DFT results

crystal, space group, theory, remark, result
cubic Co₂ScSn, "Fm3̄m, no. 225", HSE03, doubtful, unit cell volume 259.9 Å³; number of formula units Z 4
high-pressure hexagonal CLi₂O₃, -, r²SCAN, -, unit cell volume 96.48 Å³; number of atoms in the cell 12
orthorhombic As₃Sn, "Pmm2, no. 25", r²SCAN, -, volume of the conventional unit cell (Z = 1) 93.19 Å³; volume per atom 23.30 Å³
cubic Ir₃Pb, "Pm3̄m, no. 221", PBEsol, -, volume of the conventional unit cell 63.67 Å³; number of atoms in the cell 4
orthorhombic In₂N₃Ti, "Cmmm, no. 65", r²SCAN, -, conventional cell volume 283.4 Å³; number of atoms in the cell 24
orthorhombic Al₃As₄B, "Amm2, no. 38", PBEsol, -, cell volume 328.1 Å³; number of formula units Z 2; volume per atom 20.51 Å³
orthorhombic Lu₂Pt₃Zr₃, "Ama2, no. 40", r²SCAN, -, cell volume (32 atoms) 658.9 Å³
rhombohedral KLaO₂, "R3̄m, no. 166", PET-OMat-S (machine-learned potential), -, "volume of the unit cell (hexagonal axes, 12 atoms) 227.8 Å³; volume per atom 18.98 Å³"
tetragonal Co₂CuO₄, "I4₁/amd, no. 141", HSE06, -, volume of the conventional unit cell (Z = 4) 256.2 Å³
rhombohedral Ga₂Ni₃Te₂, "R3̄m, no. 166", r²SCAN, -, "unit cell volume (hexagonal axes, 21 atoms) 425.5 Å³; volume per atom 20.26 Å³"
CsB3O5, Cc, r²SCAN, -, unit cell volume (Z = 4) 487.1 Å³
hexagonal Ge₃HfNi₆Si₃, "P6̄m2, no. 187", PET-MAD-S 1.6 (machine-learned potential), -, unit cell volume (13 atoms) 163.5 Å³
rhombohedral CoRuSi₄, "R3̄m, no. 166", PBE, -, "volume of the unit cell (hexagonal axes, Z = 3) 254.4 Å³"
2H-CrCuO₂, -, MACE-MPA-0 (machine-learned potential), -, unit cell volume (Z = 2) 92.10 Å³; volume per atom 11.51 Å³
monoclinic As₂BaNi₂, "C2/m, no. 12", PBEsol, -, cell volume V (Z = 2) 193.6 Å³
hexagonal Co₂Cu₃Mo, "P6̄m2, no. 187", PBEsol, -, volume of the unit cell 71.86 Å³; number of formula units Z 1